Calculated properties

Formula; Space group; Theory; Remark; Result; observed
zirconium hafnium oxide glass (Hf/(Zr+Hf) = 0.21); -; r²SCAN+rVV10; a learned potential made the glass; density 6.32 g/cm³; -
PtGa2SiS6; R-3m; r²SCAN+rVV10; -; "density 4.72 g/cm³; energy above competing phases 235 meV/atom; cohesive energy 4.05 eV/atom; states at Fermi level 0.11 per eV per atom"; -
Na6TlI8 (sodium thallium iodide); #225; r²SCAN+rVV10; -; "density 4.36 g/cm³; energy above competing phases 32 meV/atom; cohesive energy 2.62 eV/atom; states at Fermi level 0.33 per eV per atom"; -
CuCrRuO6 (copper chromium ruthenium oxide); #163; r2SCAN; -; density 5.80 g/cm³; -
Ca4Ba3H12BrCl; #174; r2SCAN; -; "density 3.38 g/cm³; energy above competing phases 63 meV/atom; cohesive energy 3.07 eV/atom"; -
InSb (indium antimonide); #136; r²SCAN+rVV10; -; "density 5.36 g/cm³; energy above competing phases 79 meV/atom; cohesive energy 2.84 eV/atom"; InSb (F-43m): density = 5.77 g/cm³ (300 K), cohesive energy = 2.71 eV per atom (enthalpy of atomization)
Ba9In3N2 (barium indium nitride); #164; r2SCAN; -; density 4.95 g/cm³; -
Li2O2 (lithium oxide); #64; r2SCAN; -; density 2.23 g/cm³; Li2O2 (hexagonal, P63/mmc): density = 2.36 g/cm³
Ba2As (barium arsenide); #139; r²SCAN+rVV10; -; density 5.23 g/cm³; -
K2VO(SeO4)2; Cc; r2SCAN; -; "density 3.26 g/cm³; energy above competing phases 49 meV/atom; cohesive energy 4.16 eV/atom"; -
SrBi2Te4 (strontium bismuth telluride); #166; vdW-DF3-opt2; -; "density 6.81 g/cm³; energy above competing phases 37 meV/atom"; -
MgFeVO4 (magnesium iron vanadium oxide); #74; r²SCAN+U; -; density 4.36 g/cm³; -